Computed values

| compound | space group | case | functional | frequency below which heat is carried in 100 nm grains (50%) [cm-1] | frequency below which heat is carried in 100 nm grains (90%) [cm-1] |
|---|---|---|---|---|---|
| Li2BaSiSe4 | I-42m | at 300 K | r2SCAN+rVV10 | 51 | 112 |
| VWSe₂S₂ | No. 187 | for T = 300 K | r2SCAN+rVV10 | 100 | 146 |